Computed values

According to DFT-r2SCAN, SrYS2 (space group #166) has an EFG tensor eigenvalue Vzz for S of -0.16 ×10²¹ V/m², a quadrupole asymmetry parameter for sulfur of 0.00, an absolute value of eQV_zz/h at the sulfur nucleus of 0.267 MHz and a frequency of the uppermost S NQR line of 0.134 MHz. At the r2SCAN+U level, Cs2Cu3ZrF12 (space group P21/m) shows an EFG tensor eigenvalue Vzz for Zr of 5.37 ×10²¹ V/m², a quadrupole asymmetry parameter for zirconium of 0.07, an absolute value of eQV_zz/h at the zirconium nucleus of 22.9 MHz and a frequency of the uppermost Zr NQR line of 6.85 MHz. At the r2SCAN+U+rVV10 level, Tl2SrFeCl6 (space group #14) shows an EFG tensor eigenvalue Vzz for Tl of -3.96 ×10²¹ V/m², a quadrupole asymmetry parameter for thallium of 0.24, an EFG tensor eigenvalue Vzz for Sr of 1.30 ×10²¹ V/m², a quadrupole asymmetry parameter for strontium of 0.36, an absolute value of eQV_zz/h at the strontium nucleus of 9.56 MHz and a frequency of the uppermost Sr NQR line of 1.58 MHz. According to DFT-r2SCAN, Sc5Si2As (space group I4/mcm) has an EFG tensor eigenvalue Vzz for Si of 2.78 ×10²¹ V/m², a quadrupole asymmetry parameter for silicon of 0.42, an EFG tensor eigenvalue Vzz for As of 3.49 ×10²¹ V/m², a quadrupole asymmetry parameter for arsenic of 0.00, an absolute value of eQV_zz/h at the arsenic nucleus of 26.2 MHz and a frequency of the uppermost As NQR line of 13.1 MHz. At the DFT-r2SCAN level, YMgRu (space group #14) shows an EFG tensor eigenvalue Vzz for Ru of 4.34 ×10²¹ V/m², a quadrupole asymmetry parameter for ruthenium of 0.37, an absolute value of eQV_zz/h at the ruthenium nucleus of 48.2 MHz and a frequency of the uppermost Ru NQR line of 14.1 MHz. According to DFT-r2SCAN, Zr4PtGa (space group #124) has an EFG tensor eigenvalue Vzz for Zr of 6.86 ×10²¹ V/m², a quadrupole asymmetry parameter for zirconium of 0.54, an absolute value of eQV_zz/h at the zirconium nucleus of 29.2 MHz, a frequency of the uppermost Zr NQR line of 8.34 MHz, an EFG tensor eigenvalue Vzz for Ga of 6.88 ×10²¹ V/m² and a quadrupole asymmetry parameter for gallium of 0.00. At the DFT-r2SCAN level, Mn2NiRh9 (space group #123) shows an EFG tensor eigenvalue Vzz for Mn of -0.95 ×10²¹ V/m², a quadrupole asymmetry parameter for manganese of 0.00, an absolute value of eQV_zz/h at the manganese nucleus of 7.60 MHz, a frequency of the uppermost Mn NQR line of 2.28 MHz, an EFG tensor eigenvalue Vzz for Ni of 0.44 ×10²¹ V/m² and a quadrupole asymmetry parameter for nickel of 0.00. At the DFT-r2SCAN level, Ta6Mn5Fe (space group #71) shows an EFG tensor eigenvalue Vzz for Fe of 0.77 ×10²¹ V/m² and a quadrupole asymmetry parameter for iron of 0.04. At the r2SCAN+rVV10 level, BaCaIn2Cl6 (space group R3) shows an EFG tensor eigenvalue Vzz for Ba of 9.99 ×10²¹ V/m², a quadrupole asymmetry parameter for barium of 0.00, an absolute value of eQV_zz/h at the barium nucleus of 57.0 MHz, a frequency of the uppermost Ba NQR line of 28.5 MHz, an EFG tensor eigenvalue Vzz for Ca of 0.93 ×10²¹ V/m² and a quadrupole asymmetry parameter for calcium of 0.00. At the r2SCAN+rVV10 level, Fr3H2Cl (space group #164) shows an EFG tensor eigenvalue Vzz for H of -0.009 ×10²¹ V/m², a quadrupole asymmetry parameter for hydrogen of 0.00, an absolute value of eQV_zz/h at the hydrogen nucleus of 0.0006 MHz, a frequency of the uppermost H NQR line of 0.0005 MHz, an EFG tensor eigenvalue Vzz for Cl of 0.48 ×10²¹ V/m² and a quadrupole asymmetry parameter for chlorine of 0.00. At the DFT-r2SCAN level, LiTlHfF6 (space group #163) shows an EFG tensor eigenvalue Vzz for Li of -0.061 ×10²¹ V/m², a quadrupole asymmetry parameter for lithium of 0.00, an absolute value of eQV_zz/h at the lithium nucleus of 0.059 MHz, a frequency of the uppermost Li NQR line of 0.029 MHz, an EFG tensor eigenvalue Vzz for Tl of -5.46 ×10²¹ V/m² and a quadrupole asymmetry parameter for thallium of 0.00. According to r2SCAN+rVV10, CsBiCuCl5 (space group C2/c) has an EFG tensor eigenvalue Vzz for Cs of 8.45 ×10²¹ V/m², a quadrupole asymmetry parameter for cesium of 0.06, an absolute value of eQV_zz/h at the cesium nucleus of 0.701 MHz, a frequency of the uppermost Cs NQR line of 0.150 MHz, an EFG tensor eigenvalue Vzz for Bi of 17.3 ×10²¹ V/m² and a quadrupole asymmetry parameter for bismuth of 0.24. At the DFT-r2SCAN level, La5AuIn2 (space group Pbam) shows an EFG tensor eigenvalue Vzz for In of 5.40 ×10²¹ V/m², a quadrupole asymmetry parameter for indium of 0.28, an absolute value of eQV_zz/h at the indium nucleus of 101 MHz and a frequency of the uppermost In NQR line of 16.7 MHz. At the DFT-r2SCAN level, LiEuGe2 (space group #62) shows an EFG tensor eigenvalue Vzz for Li of -0.05 ×10²¹ V/m², a quadrupole asymmetry parameter for lithium of 0.64, an absolute value of eQV_zz/h at the lithium nucleus of 0.050 MHz, a frequency of the uppermost Li NQR line of 0.027 MHz, an EFG tensor eigenvalue Vzz for Eu of 8.35 ×10²¹ V/m² and a quadrupole asymmetry parameter for europium of 0.89. At the DFT-r2SCAN level, NiIrZn (space group C2/m) shows an EFG tensor eigenvalue Vzz for Zn of -4.75 ×10²¹ V/m², a quadrupole asymmetry parameter for zinc of 0.10, an absolute value of eQV_zz/h at the zinc nucleus of 14.0 MHz and a frequency of the uppermost Zn NQR line of 4.19 MHz. According to DFT-r2SCAN, La2Pd3Ga4Al (space group #115) has an EFG tensor eigenvalue Vzz for La of 6.54 ×10²¹ V/m², a quadrupole asymmetry parameter for lanthanum of 0.21, an absolute value of eQV_zz/h at the lanthanum nucleus of 32.6 MHz, a frequency of the uppermost La NQR line of 6.95 MHz, an EFG tensor eigenvalue Vzz for Al of -1.53 ×10²¹ V/m² and a quadrupole asymmetry parameter for aluminum of 0.00.